Computed values

Lu2WO6 [P212121], point defect H(i), at the defect's most favorable μ limit / r²SCAN with HSE06 band edges / formation energy with Fermi level at valence band top (charge +1) -2.47 eV / formation energy with Fermi level at valence band top (charge 0) 1.54 eV / formation energy with Fermi level at valence band top (charge -1) 5.97 eV
YFe4Ge6 [I-42m] / r²SCAN / mean Bader charge (Y) 1.72 e / mean Bader charge (Fe) -0.14 e / mean Bader charge (Ge) -0.20 e
Pr2Ti2O5S2 [I4/mmm] / r²SCAN / bulk modulus 133 GPa
Cs2RbGaBi2 [Ibam] / r²SCAN+rVV10 / volume 44.4 Å³/atom
LaCrO4F [C2/m] / r²SCAN / mean Bader charge (La) 2.33 e / mean Bader charge (Cr) 2.22 e / mean Bader charge (O) -0.94 e / mean Bader charge (F) -0.77 e
Mg3GeO5 [P63/mmc] / r²SCAN / magnetic moment 0.00 μB/atom
Ti2Ni3Bi3 [P-1] / r²SCAN+rVV10 / density 9.42 g/cm³ / energy above competing phases 56 meV/atom / cohesive energy 4.28 eV/atom / states at Fermi level 0.59 per eV per atom
Ag3ReBr2Cl6 [C2/m] / r²SCAN+rVV10 / states at the Fermi level 0.32 per eV per atom
ordered Hf0.5Zr0.5Te0.5Se0.5 [Pm], periodic 1/1 multilayer / PBEsol / formation energy -1.00 eV/atom
cubic magnesium peroxide, point defect N(O) / r²SCAN with HSE06 band edges / emission width at 300 K (electron capture at charge 0) 0.97 eV
SrTiSiO5 [C2/c], hole carriers / r²SCAN with spin–orbit coupling / highest power factor over relaxation time (300 K) 16 ×10¹⁰ W/(m K² s) / highest power factor over relaxation time (600 K) 29 ×10¹⁰ W/(m K² s) / highest power factor over relaxation time (900 K) 32 ×10¹⁰ W/(m K² s)
TlAgSbBr5 [C2/c] / r²SCAN+rVV10 / electrons per atom (filled shells, Tl 6s) 2.0 / band centre from the valence band top (filled shells, Tl 6s) -3.83 eV / electrons per atom (filled shells, Tl 6p) 0.8 / electrons per atom (filled shells, Ag 4d) 9.9 / band centre from the valence band top (filled shells, Ag 4d) -2.34 eV / electrons per atom (filled shells, Sb 5s) 2.0
K2BaTa2O7 [I4/mmm] / MACE-MPA-0 (machine-learned potential) / lowest optical phonon at the zone centre (negative if imaginary) 62.06 cm⁻¹
LaTiTeO6 [P312] / r²SCAN / largest spin moment within a sphere 0.20 μB
Sr3Sc2Ge3O12 [Ia-3d] / r²SCAN / energy above hull 0.0 meV/atom / cohesive energy 5.86 eV/atom / density 4.82 g/cm³
Zr8C2N3 [C2/m] / r²SCAN / volume 15.3 Å³/atom